DFT results

compound & space group & functional & result \\
\hline
AcBiO$_6$Sn & P$\bar{3}$1c, no. 163 & r2SCAN meta-GGA & n(Bi 6s) per atom summed over filled states 1.0; normalized first moment of the occupied Bi 6s projected density of states about the VBM -8.18 eV; n(Bi 6p) per atom summed over filled states 1.1; normalized first moment of the occupied Bi 6p projected density of states about the VBM -3.47 eV; n(Ac 6d) per atom summed over filled states 0.9; normalized first moment of the occupied Ac 6d projected density of states about the VBM -2.03 eV \\
Ca$_2$CrN$_3$ & P$\bar{1}$, no. 2 & r2SCAN meta-GGA & effective mass of electrons at an angle of 35° to the normal of the ab plane 1.0 m₀; electron mass 24° off the a-axis 2.2 m₀; electron effective mass m* along a direction tilted 35° from the reciprocal axis b* 4.2 m₀ \\